Calculations on an O vacancy (V_O) in alpha-SrSiO3 (Wyckoff site 8f, x = 0.22, y = 0.41, z = 0.38, optimal growth conditions for forming this defect) with r2SCAN with HSE06 band edges (remark: further charges may be stable) yield a formation energy with Fermi level at valence band top (charge +2) of -3.44 eV, a formation energy with Fermi level at valence band top (charge +1) of -1.92 eV and a formation energy with Fermi level at valence band top (charge 0) of 1.02 eV.
Calculations on a C substitutional on O (C_O) in Li2ScIO6 in R3 (Wyckoff position 9b (0.01, 0.38, 0.45), chemical potentials fixed by the host's decomposition products) with r2SCAN with HSE06 band edges (remark: further charges may be stable) yield a formation energy with Fermi level at valence band top (charge +2) of 3.40 eV, a formation energy with Fermi level at valence band top (charge +1) of 6.33 eV and a formation energy with Fermi level at valence band top (charge 0) of 9.29 eV.
Calculations on Nb on Ti's site in Li3TlTiS4 in P-43m (in the growth that favours it most) with r2SCAN+rVV10 with HSE06 band edges yield a formation energy with Fermi level at valence band top (charge +1) of -1.20 eV, a formation energy with Fermi level at valence band top (charge 0) of 1.42 eV and a formation energy with Fermi level at valence band top (charge -1) of 4.66 eV.
With r2SCAN+rVV10 with HSE06 band edges, we obtain for a Sn substitutional on In (Sn_In) in chalcopyrite In0.5Al0.5As (Δμ at the growth limit of lowest defect ΔH_f) (remark: further charges may be stable) a formation energy with Fermi level at valence band top (charge +1) of -0.67 eV and a formation energy with Fermi level at valence band top (charge -1) of 2.87 eV.
Calculations on a Co substitutional on Cu (Co_Cu) in YCuW2O8 in P-1 (Δμ at the growth limit of lowest defect ΔH_f) with r2SCAN with HSE06 band edges (remark: further charges may be stable) yield a formation energy with Fermi level at valence band top (charge +2) of 0.90 eV, a formation energy with Fermi level at valence band top (charge +1) of 0.14 eV and a formation energy with Fermi level at valence band top (charge 0) of 1.59 eV.
With r2SCAN+rVV10 with HSE06 band edges, we obtain for O vacancy in C9H5CrNO4 in P21/c (site 4e at 0.45 0.62 0.05, in equilibrium with the phases into which the crystal would decompose) a formation energy with Fermi level at valence band top (charge +1) of 1.43 eV, a formation energy with Fermi level at valence band top (charge 0) of 1.66 eV and a formation energy with Fermi level at valence band top (charge -1) of 3.97 eV.
With r2SCAN with HSE06 band edges, we obtain for Dy on Zn's site in Zn3BeSe4 in I-42m (site 2a at 0 0 0, in the growth that favours it most) (remark: further charges may be stable) a formation energy with Fermi level at valence band top (charge +1) of -0.09 eV, a formation energy with Fermi level at valence band top (charge -1) of 5.46 eV, a formation energy with Fermi level at valence band top (charge -2) of 9.17 eV and a formation energy with Fermi level at valence band top (charge -3) of 12.17 eV.
Calculations on a Cr substitutional on Li (Cr_Li) in LiH in Fm-3m (Δμ at the growth limit of lowest defect ΔH_f) with r2SCAN with HSE06 band edges yield a formation energy with Fermi level at valence band top (charge -1) of 6.18 eV.